Simulation summary

Within DFT (r2SCAN), Cu9Al4 with Pt on 14 of 36 Cu sites (remark: it fails the test of stability) is found to have a volume change on forming from the elements of -2.89 %, a heat of formation of -0.552 eV/atom and an energy above competing phases of 0.083 eV/atom.
Within DFT (r2SCAN), AgIn with Zn substituted for 3 of the 10 Ag atoms (remark: it fails the test of stability) is found to have a volume change on forming from the elements of -1.33 %, a heat of formation of 0.0294 eV/atom and an energy above competing phases of 0.072 eV/atom.
Cu3Sn was studied in DFT (r2SCAN), where its volume change on forming from the elements equals -9.40 %, its heat of formation equals -0.76 kJ/mol, its energy above competing phases equals 9.24 kJ/mol, its Young's modulus equals 128.900 GPa, its bulk modulus equals 124.6 GPa and its shear modulus equals 48.5 GPa.
Within DFT (r2SCAN), Ni$_{3}$Sn$_{2}$ with Pt substituted for 1 of the 12 Ni atoms is found to have a volume change on forming from the elements of -13.7 %, a heat of formation of -0.292 eV/atom and an energy above competing phases of 0.0072 eV/atom.
Within DFT (r2SCAN), CuSn with cobalt occupying 1 out of 10 copper sites and indium occupying 5 out of 10 tin sites is found to have a volume change on forming from the elements of -4.09 %, a heat of formation of -0.0145 eV/atom and an energy above competing phases of 0.023 eV/atom.
bulk Pt$_{7}$Sb was studied in DFT (r2SCAN), where its volume change on forming from the elements equals -8.23 %, its heat of formation equals -76.00 kJ/mol, its energy above competing phases equals 15.60 kJ/mol, its Young's modulus equals 103.200 GPa, its bulk modulus equals 240.0 GPa and its shear modulus equals 36.1 GPa.
CuGa2 with Au on 1 of 7 Cu sites was studied in DFT (r2SCAN), where its volume change on forming from the elements equals -7.55 %, its heat of formation equals -0.0783 eV/atom and its energy above competing phases equals 0.021 eV/atom.
Within DFT (r2SCAN), AuIn2 with Pd on 3 of 7 Au sites and Ga on 3 of 14 In sites is found to have a volume change on forming from the elements of -0.81 %, a heat of formation of -0.3639 eV/atom and an energy above competing phases of 0.0210 eV/atom.
Within DFT (r2SCAN), Ag$_{2}$Ga with In substituted for 1 of the 9 Ga atoms is found to have a volume change on forming from the elements of -6.48 %, a heat of formation of -0.0120 eV/atom and an energy above competing phases of 0.0041 eV/atom.
Cu$_{2}$Al$_{3}$ with Pb substituted for 2 of the 12 Al atoms was studied in DFT (r2SCAN) (remark: it fails the test of stability), where its volume change on forming from the elements equals 3.79 %, its heat of formation equals -0.0360 eV/atom and its energy above competing phases equals 0.16 eV/atom.
Pd$_{3}$In with Co substituted for 4 of the 18 Pd atoms was studied in DFT (r2SCAN) (remark: it fails the test of stability), where its volume change on forming from the elements equals -8.73 %, its heat of formation equals -0.3477 eV/atom and its energy above competing phases equals 0.1111 eV/atom.
NiSn with Co on 3 of 10 Ni sites and Zn on 1 of 10 Sn sites was studied in DFT (r2SCAN) (remark: it fails the test of stability), where its volume change on forming from the elements equals -8.90 %, its heat of formation equals -0.1207 eV/atom and its energy above competing phases equals 0.0837 eV/atom.
bulk NiBi$_{2}$ was studied in DFT (r2SCAN), where its volume change on forming from the elements equals -14.1 %, its heat of formation equals 6.12 kJ/mol and its energy above competing phases equals 6.0 kJ/mol.
AuIn$_{2}$ with Zn substituted for 1 of the 7 Au atoms was studied in DFT (r2SCAN), where its volume change on forming from the elements equals 1.67 %, its heat of formation equals -0.269 eV/atom and its energy above competing phases equals -0.0018 eV/atom.
Within DFT (r2SCAN), NiIn with Au substituted for 1 of the 12 Ni atoms is found to have a volume change on forming from the elements of -6.52 %, a heat of formation of -0.2189 eV/atom and an energy above competing phases of 0.0060 eV/atom.
Within DFT (r2SCAN), NiIn with copper occupying 6 out of 12 nickel sites and aluminum occupying 2 out of 12 indium sites is found to have a volume change on forming from the elements of -4.09 %, a heat of formation of -0.186 eV/atom and an energy above competing phases of 0.037 eV/atom.
bulk PtSn$_{2}$ was studied in DFT (r2SCAN), where its volume change on forming from the elements equals -3.36 %, its heat of formation equals -151.2 kJ/mol, its energy above competing phases equals -6.9 kJ/mol, its Young's modulus equals 82.4 GPa, its bulk modulus equals 106 GPa and its shear modulus equals 30 GPa.
Ag$_{3}$Sn with gold occupying 5 out of 18 silver sites and bismuth occupying 1 out of 6 tin sites was studied in DFT (r2SCAN), where its volume change on forming from the elements equals -5.63 %, its heat of formation equals -0.0315 eV/atom and its energy above competing phases equals 0.049 eV/atom.
Within DFT (r2SCAN), Cu$_{6}$Sn$_{5}$ with Pd substituted for 1 of the 12 Cu atoms is found to have a volume change on forming from the elements of -6.04 %, a heat of formation of -0.0900 eV/atom and an energy above competing phases of 0.0050 eV/atom.
Cu$_{3}$Sn with silver occupying 15 out of 30 copper sites and bismuth occupying 5 out of 10 tin sites was studied in DFT (r2SCAN) (remark: it fails the test of stability), where its volume change on forming from the elements equals -6.95 %, its heat of formation equals 0.0826 eV/atom and its energy above competing phases equals 0.095 eV/atom.
Au$_{3}$In with Sn substituted for 3 of the 6 In atoms was studied in DFT (r2SCAN), where its volume change on forming from the elements equals -5.99 %, its heat of formation equals -0.0866 eV/atom and its energy above competing phases equals 0.0330 eV/atom.
Within DFT (r2SCAN), Cu$_{3}$Sn with Bi substituted for 1 of the 10 Sn atoms is found to have a volume change on forming from the elements of -9.56 %, a heat of formation of 0.0221 eV/atom and an energy above competing phases of 0.0454 eV/atom.
bulk Pd$_{5}$Ga$_{2}$ was studied in DFT (r2SCAN), where its volume change on forming from the elements equals -9.16 %, its heat of formation equals -391.3 kJ/mol, its energy above competing phases equals 0.476 kJ/mol, its Young's modulus equals 154 GPa, its bulk modulus equals 168 GPa and its shear modulus equals 57 GPa.
Au5Sn with Pd on 6 of 20 Au sites and Ga on 2 of 4 Sn sites was studied in DFT (r2SCAN), where its volume change on forming from the elements equals -4.30 %, its heat of formation equals -0.1880 eV/atom and its energy above competing phases equals 0.0714 eV/atom.
Pt13In9 was studied in DFT (r2SCAN), where its volume change on forming from the elements equals -10.6 %, its heat of formation equals -1122 kJ/mol and its energy above competing phases equals 117 kJ/mol.
Cu$_{9}$Al$_{4}$ with Au substituted for 18 of the 36 Cu atoms was studied in DFT (r2SCAN), where its volume change on forming from the elements equals -3.08 %, its heat of formation equals -0.291 eV/atom and its energy above competing phases equals -0.020 eV/atom.
bulk Ag$_{5}$Zn$_{8}$ was studied in DFT (r2SCAN), where its volume change on forming from the elements equals -0.83 %, its heat of formation equals -44.6 kJ/mol, its energy above competing phases equals -14.7 kJ/mol, its Young's modulus equals 150.700 GPa, its bulk modulus equals 103.6 GPa and its shear modulus equals 59.9 GPa.
Within DFT (r2SCAN), CuSn with Sb substituted for 2 of the 10 Sn atoms is found to have a volume change on forming from the elements of -5.80 %, a heat of formation of -0.0369 eV/atom and an energy above competing phases of 0.0046 eV/atom.
Within DFT (r2SCAN), Ni$_{3}$Sn$_{4}$ with Fe substituted for 4 of the 9 Ni atoms is found to have a volume change on forming from the elements of -10.26 %, a heat of formation of -0.1131 eV/atom and an energy above competing phases of 0.0230 eV/atom.
Within DFT (r2SCAN), bulk Pt$_{3}$Sb$_{2}$ is found to have a volume change on forming from the elements of -11.5 %, a heat of formation of -183.0 kJ/mol, an energy above competing phases of -17.5 kJ/mol, a Young's modulus of 73.8 GPa, a bulk modulus of 149 GPa and a shear modulus of 26 GPa.
Cu3Sn with Au on 3 of 30 Cu sites and Sb on 5 of 10 Sn sites was studied in DFT (r2SCAN) (remark: it fails the test of stability), where its volume change on forming from the elements equals -9.87 %, its heat of formation equals 0.0466 eV/atom and its energy above competing phases equals 0.0820 eV/atom.
Within DFT (r2SCAN), Pd$_{5}$Al$_{3}$ with gold occupying 6 out of 20 palladium sites and tin occupying 2 out of 12 aluminum sites is found to have a volume change on forming from the elements of -7.04 %, a heat of formation of -0.660 eV/atom and an energy above competing phases of 0.036 eV/atom.